Computed values

Al0.9375Ga0.0625N/Al0.4375Ga0.5625N on AlN(0001)
functional: HSE06+SOC
conduction band offset of Al0.4375Ga0.5625N with respect to Al0.9375Ga0.0625N: -0.756 eV
calculated bandgap of Al0.9375Ga0.0625N: 5.474 eV
calculated bandgap of Al0.4375Ga0.5625N: 4.265 eV

InAs/InAs0.1875P0.8125 on InAs(001)
functional: HSE06+SOC
conduction band offset of InAs0.1875P0.8125 with respect to InAs: 0.372 eV
valence band offset of InAs with respect to InAs0.1875P0.8125: 0.189 eV
calculated bandgap of InAs: 0.300 eV
calculated bandgap of InAs0.1875P0.8125: 0.860 eV